First-principles data

| Crystal | Symmetry | Functional | Remark | Result |
|---|---|---|---|---|
| GdY2Zn6Al6 | Fmmm | DFT (r2SCAN) | another spin order may be lower | net magnetisation 7.18 μB per formula unit |
| U2Sb | Pnma | DFT (r2SCAN) | - | net moment 2.76 μB/formula unit |